Computed values

formula  space group  functional  remark  result  expt.
rhombohedral Ti2MnGeO6  R-3, No. 148  r2SCAN+U  -  volumetric mass density 4.11 g cm⁻³; energy above the convex hull of competing phases 50 meV atom⁻¹  -
Ga2Al4O9  P-3c1  DFT (r2SCAN)  -  volumetric mass density 4.88 g cm⁻³; energy above the convex hull of competing phases 14 meV atom⁻¹; cohesive energy Ec 5.93 eV per atom  -
AlYO3 perovskite  -  DFT (r2SCAN)  -  volumetric mass density 5.35 g cm⁻³; energy above the convex hull of competing phases -2 meV atom⁻¹; cohesive energy Ec 6.89 eV per atom  density 5.37 g/cm³ (perovskite, single crystal)
AlSn2Ge2TaO12  Cmm2  DFT (r2SCAN)  -  volumetric mass density 6.85 g cm⁻³; energy above the convex hull of competing phases 52 meV atom⁻¹; cohesive energy Ec 5.58 eV per atom  -
tetragonal TiZr2O6  P42/mnm, No. 136  DFT (r2SCAN)  -  volumetric mass density 5.02 g cm⁻³; energy above the convex hull of competing phases 66 meV atom⁻¹; cohesive energy Ec 7.22 eV per atom  -
monoclinic CaCo4Te4O12Cl2  C2/c, No. 15  r2SCAN+U+rVV10  -  volumetric mass density 4.88 g cm⁻³; energy above the convex hull of competing phases 2 meV atom⁻¹  -
tetragonal Ti50Cs  I4/m, No. 87  DFT (PBEsol)  -  volumetric mass density 4.85 g cm⁻³; energy above the convex hull of competing phases 156 meV atom⁻¹; electronic DOS g(EF) 1.65 per eV per atom  -
amorphous Si36As28Se36  -  r2SCAN+rVV10  a learned potential made the glass  specific mass 3.59 g cm⁻³  -
rhombohedral SnLa2CaO6  R3, No. 146  DFT (PBEsol)  -  volumetric mass density 6.128 g cm⁻³; mean nearest-neighbor separation 2.153 angstrom; length of lattice vector a 5.878 angstrom; c 14.47 angstrom; mean La-site bond distance (CN = 6) 2.480 angstrom  -
monoclinic Re2AgBa4LiN8  Pm, No. 6  DFT (r2SCAN)  -  volumetric mass density 6.81 g cm⁻³; energy above the convex hull of competing phases 7 meV atom⁻¹; cohesive energy Ec 4.94 eV per atom  -
Sc2ZrN2  Immm  DFT (r2SCAN)  -  volumetric mass density 4.90 g cm⁻³; energy above the convex hull of competing phases 68 meV atom⁻¹; cohesive energy Ec 6.35 eV per atom; electronic DOS g(EF) 0.51 per eV per atom  -
monoclinic TaTi4N5  C2/m, No. 12  DFT (r2SCAN)  -  volumetric mass density 7.54 g cm⁻³; energy above the convex hull of competing phases 52 meV atom⁻¹; cohesive energy Ec 6.84 eV per atom; electronic DOS g(EF) 0.43 per eV per atom  -
Ba2PrRuO6  C2/m  DFT (r2SCAN)  -  volumetric mass density 6.53 g cm⁻³  -
amorphous Ge34Si8Te51Se7  -  r2SCAN+rVV10  a learned potential made the glass  gravimetric density 5.102 g cm⁻³; E 24.0 GPa; mean coordination number 2.81; bond length (mean) 2.635 angstrom; energy of formation from the elements 0.0119 eV per atom  -
rhombohedral LaSrTe2  R-3m, No. 166  DFT (r2SCAN)  -  volumetric mass density 5.62 g cm⁻³; energy above the convex hull of competing phases 42 meV atom⁻¹; cohesive energy Ec 4.46 eV per atom; electronic DOS g(EF) 0.51 per eV per atom  -
Ca3MoO6  R-3  r2SCAN+rVV10  -  volumetric mass density 3.80 g cm⁻³; energy above the convex hull of competing phases 2 meV atom⁻¹; cohesive energy Ec 5.95 eV per atom  -